r2SCAN+D3 run on amorphous Ge37As17Se46 (remark: a learned potential made the glass) finished: energy of formation (E_form) = -0.087 eV atom⁻¹